LAK gives BiIn2Sb (P-4m2) (remark: doubtful: it includes the strain energy of another functional's geometry) an energy of mixing from InSb and InBi in the F-43m structure of 6.995 meV/atom.